- cubic Mo4Au3O12 (Im-3, No. 204), under biaxial strain of +2% in the (001) plane: r²SCAN (remark: doubtful) d_min(Au–first shell) 2.322 Å, longest Au–neighbour distance in the first coordination sphere 2.379 Å